Task: estimate the r2SCAN meta-GGA result for TiInLaO5 (#62).
Answer: total spin moment 0.00 μB per formula unit